First-principles data

Q: What does r2SCAN+rVV10 give for rhombohedral YCaAsS (R3m, rhombohedral)?
A: The atomic volume is 24 Å³/atom.

Task: estimate the r²SCAN result for hexagonal SnCuLu (P6₃/mmc, hexagonal).
Answer: atomic volume 21 Å³/atom